1. Ba2ZnIn7 (P-4m2): r²SCAN ΔE_hull 20 meV per atom, crystal binding energy relative to isolated atoms 2.71 eV/atom, electronic DOS g(EF) 0.31 per eV per atom, unenhanced Sommerfeld coefficient γ 7.4 mJ/(mol K²), density ρ 6.53 g/cm³
2. Bi₄Ti₃O₁₂ (bismuth titanate) (Cc): r²SCAN vibrational entropy S_vib at T = 50 K 53 J/(mol K), vibrational entropy S_vib at T = 100 K 141 J/(mol K), vibrational entropy S_vib at T = 200 K 310 J/(mol K), vibrational entropy S_vib at T = 298 K 448 J/(mol K), vibrational entropy S_vib at T = 600 K 741 J/(mol K), vibrational entropy S_vib at T = 1000 K 973 J/(mol K)
3. Sb₄AsTe₇ (P3̄m1): r2SCAN+rVV10 ΔE_hull 47 meV per atom, crystal binding energy relative to isolated atoms 2.71 eV/atom, electronic DOS g(EF) 0.41 per eV per atom, unenhanced Sommerfeld coefficient γ 11.5 mJ/(mol K²), density ρ 6.40 g/cm³, formation energy with SOC -0.056 eV/atom
4. La₃WO₆(BO₃) (P6₃): r²SCAN constant-volume heat capacity at 50 K 52 J/(mol K), constant-volume heat capacity at 100 K 122 J/(mol K), constant-volume heat capacity at 200 K 210 J/(mol K), constant-volume heat capacity at 298 K 259 J/(mol K), constant-volume heat capacity at 600 K 316 J/(mol K), constant-volume heat capacity at 1000 K 336 J/(mol K)
5. a-Hf–Al–O–N (28.6 at.% Hf, 10.6 at.% Al, 36.5 at.% O and 24.3 at.% N): r2SCAN+rVV10 (remark: a learned potential made the glass) vibrational entropy S_vib at 300 K 2.29 k_B per atom, ZPE 73.3 meV per atom
6. Ba2ThS6 (P42/nmc): r2SCAN+rVV10 vibrational entropy S_vib at T = 50 K 43.2 J/(mol K), vibrational entropy S_vib at T = 100 K 120.6 J/(mol K), vibrational entropy S_vib at T = 200 K 238.5 J/(mol K), vibrational entropy S_vib at T = 298 K 319.5 J/(mol K), vibrational entropy S_vib at T = 600 K 469.8 J/(mol K), vibrational entropy S_vib at T = 1000 K 583.2 J/(mol K)
7. L12 PdCu₃: r²SCAN constant-volume heat capacity at 50 K 26.4 J/(mol K), constant-volume heat capacity at 100 K 64.4 J/(mol K), constant-volume heat capacity at 200 K 88.4 J/(mol K), constant-volume heat capacity at 298 K 94.4 J/(mol K), constant-volume heat capacity at 600 K 98.4 J/(mol K), constant-volume heat capacity at 1000 K 99.2 J/(mol K)
8. TiPd5Si (P4/mmm): PBEsol+DMFT Sommerfeld coefficient γ 8.967 mJ/(mol K²)
9. CaLa₂Pd₄Ga₂ (C2/m): r²SCAN ΔE_hull 51 meV per atom, crystal binding energy relative to isolated atoms 4.37 eV/atom, electronic DOS g(EF) 0.61 per eV per atom, unenhanced Sommerfeld coefficient γ 12.87 mJ/(mol K²), density ρ 7.41 g/cm³
10. C₅H₅Cs (cesium cyclopentadienide) (Pnma): r2SCAN+rVV10 vibrational entropy S_vib at T = 50 K 28 J/(mol K), vibrational entropy S_vib at T = 100 K 62 J/(mol K), vibrational entropy S_vib at T = 200 K 110 J/(mol K), vibrational entropy S_vib at T = 298 K 147 J/(mol K), vibrational entropy S_vib at T = 600 K 248 J/(mol K), vibrational entropy S_vib at T = 1000 K 348 J/(mol K)
11. TiNbFe4 (P-3m1): PBEsol+DMFT Sommerfeld coefficient γ 34.392 mJ/(mol K²)
12. Sc₂FeGe₂ (Pbam): r²SCAN ΔE_hull 74 meV per atom, crystal binding energy relative to isolated atoms 4.74 eV/atom, electronic DOS g(EF) 0.45 per eV per atom, unenhanced Sommerfeld coefficient γ 5.25 mJ/(mol K²), density ρ 5.55 g/cm³
13. ScTi₄In₅ (P4/mmm): PBEsol+DMFT Sommerfeld coefficient γ 32.88 mJ/(mol K²)
14. U2RuC2 (I4/mmm): r²SCAN vibrational entropy S_vib at T = 50 K 15.5 J/(mol K), vibrational entropy S_vib at T = 100 K 49.0 J/(mol K), vibrational entropy S_vib at T = 200 K 103.0 J/(mol K), vibrational entropy S_vib at T = 298 K 143.5 J/(mol K), vibrational entropy S_vib at T = 600 K 223.5 J/(mol K), vibrational entropy S_vib at T = 1000 K 285.5 J/(mol K)
15. NiAuAg2 (R3m): PBEsol+DMFT Sommerfeld coefficient γ 12.744 mJ/(mol K²)
16. TiNbC2 (I41/amd): r2SCAN, quasi-harmonic to first order, at constant pressure, with the electrons' part, if any constant-pressure heat capacity Cp at 300 K computed with the r2SCAN functional 73.6 J/(mol K)
17. NaSn₄Se₅ (I4/m): r2SCAN+rVV10, quasi-harmonic to first order, at constant pressure, with the electrons' part, if any constant-pressure heat capacity Cp at 300 K computed with the r2SCAN functional 263 J/(mol K)
18. chalcopyrite magnesium silicon nitride (MgSiN2): r2SCAN, harmonic r2SCAN first phonon gap ω_top/ω_bottom (no gap = 1) 1.02, r2SCAN ZPE 98.6 meV per atom, harmonic vibrational entropy at 298 K from r2SCAN 43.2 J/(mol K)
19. YPd8Zn2 (C2/m): r²SCAN ΔE_hull 53 meV per atom, crystal binding energy relative to isolated atoms 4.16 eV/atom, electronic DOS g(EF) 0.31 per eV per atom, unenhanced Sommerfeld coefficient γ 8.0 mJ/(mol K²), density ρ 10.41 g/cm³
20. ZnSc₆Se₅ (C2/m): r²SCAN ΔE_hull 12 meV per atom, crystal binding energy relative to isolated atoms 4.77 eV/atom, electronic DOS g(EF) 0.37 per eV per atom, unenhanced Sommerfeld coefficient γ 10.3 mJ/(mol K²), density ρ 4.94 g/cm³
21. NiGeP₃ (Cc): r²SCAN ΔE_hull 56 meV per atom, crystal binding energy relative to isolated atoms 3.95 eV/atom, electronic DOS g(EF) 0.31 per eV per atom, unenhanced Sommerfeld coefficient γ 3.70 mJ/(mol K²), density ρ 4.66 g/cm³
22. AlCrO₃ (R3̄): a learned potential, harmonic, at constant volume, without any electrons' part, on a structure that the potential relaxed and DFT didn't harmonic heat capacity at 298 K by a learned potential 82.5 J/(mol K)
23. Sr₅Pd₄ (C2/m): r²SCAN ΔE_hull 22 meV per atom, crystal binding energy relative to isolated atoms 3.37 eV/atom, electronic DOS g(EF) 0.33 per eV per atom, unenhanced Sommerfeld coefficient γ 6.93 mJ/(mol K²), density ρ 5.29 g/cm³
24. Sc5CBi2Sb (P4/mmm): r²SCAN ΔE_hull 26 meV per atom, crystal binding energy relative to isolated atoms 4.74 eV/atom, electronic DOS g(EF) 0.66 per eV per atom, unenhanced Sommerfeld coefficient γ 14.04 mJ/(mol K²), density ρ 6.28 g/cm³, formation energy with SOC -0.852 eV/atom
25. MgZn₂Al (P4/mmm): r²SCAN ΔE_hull 112 meV per atom, crystal binding energy relative to isolated atoms 2.07 eV/atom, electronic DOS g(EF) 0.29 per eV per atom, unenhanced Sommerfeld coefficient γ 2.72 mJ/(mol K²), density ρ 4.65 g/cm³
26. 2H-niobium disulfide (NbS2): PBEsol+DMFT Sommerfeld coefficient γ 8.001 mJ/(mol K²) [expt.: Sommerfeld coefficient = 18 mJ/(mol K²) (2H, approximate value)]
27. Sc5Te2 (Cmcm): r²SCAN ΔE_hull 47 meV per atom, crystal binding energy relative to isolated atoms 4.27 eV/atom, electronic DOS g(EF) 0.77 per eV per atom, unenhanced Sommerfeld coefficient γ 12.74 mJ/(mol K²), density ρ 4.94 g/cm³, formation energy with SOC -0.743 eV/atom
28. VOF₃ (vanadium(V) oxyfluoride) (Pc): r2SCAN+rVV10 constant-volume heat capacity at 50 K 19.0 J/(mol K), constant-volume heat capacity at 100 K 45.5 J/(mol K), constant-volume heat capacity at 200 K 77.0 J/(mol K), constant-volume heat capacity at 298 K 94.0 J/(mol K), constant-volume heat capacity at 600 K 114.0 J/(mol K), constant-volume heat capacity at 1000 K 120.5 J/(mol K)
29. ZrTa₂Mn₃ (P4/mmm): r²SCAN ΔE_hull 102 meV per atom, crystal binding energy relative to isolated atoms 5.24 eV/atom, electronic DOS g(EF) 0.59 per eV per atom, unenhanced Sommerfeld coefficient γ 8.40 mJ/(mol K²), density ρ 11.63 g/cm³, formation energy with SOC -0.038 eV/atom
30. CuNi2O4 (Fd-3m): r²SCAN ΔE_hull 0.0 meV per atom, crystal binding energy relative to isolated atoms 4.51 eV/atom, electronic DOS g(EF) 0.62 per eV per atom, unenhanced Sommerfeld coefficient γ 10.22 mJ/(mol K²), density ρ 6.09 g/cm³
31. TaPd₅ (Cmmm), +2.4% biaxial strain in the (010) plane: PBEsol+DMFT Sommerfeld coefficient γ 6.864 mJ/(mol K²)
32. BaGe₂O₅ (barium digermanate) (Cmce): r²SCAN vibrational entropy S_vib at T = 50 K 10.4 J/(mol K), vibrational entropy S_vib at T = 100 K 37.6 J/(mol K), vibrational entropy S_vib at T = 200 K 98.4 J/(mol K), vibrational entropy S_vib at T = 298 K 151.2 J/(mol K), vibrational entropy S_vib at T = 600 K 268.8 J/(mol K), vibrational entropy S_vib at T = 1000 K 365.6 J/(mol K)